Crystal & Symmetry & Functional & Remark & Result \\
\hline
Bi1 Br8 Cs1 Pb2 & P2/m & r2SCAN shifted to the HSE06 gap+SOC & - & refractive index at 589 nm (at 44° from a) 2.39; refractive index at 589 nm (along b) 2.40; refractive index at 589 nm (at 45° from c) 2.64 \\
cubic ZrN (100) on cubic GaP (110) & - & r2SCAN+rVV10 & this method failed a lab check: work of separation & work of separation 1.37 J/m² \\
Co2 Ge1 Mn1 & Fm$\bar{3}$m & DFT (LDA) & - & orbital moment of the most magnetic element 0.018 μB \\
Nb$_{2}$C (diniobium carbide) & Pnma & r2SCAN+SOC & The undoped crystal's own electrons and holes change the coefficient by 10 μV/K or more up to 10²¹ per cm³ at 300 K, up to 10²¹ at 600 K and up to 10²¹ at 900 K, and the second set's often at heavier doping and lower temperature too. Those values, of which some even have their sign reversed, hang on the overlap, and on giving electrons and holes the same relaxation time. r2SCAN can close a real gap & undoped carriers of each sign (300 K) 7.8e+20 per cm³; undoped carriers of each sign (600 K) 9.4e+20 per cm³; undoped carriers of each sign (900 K) 1.2e+21 per cm³ \\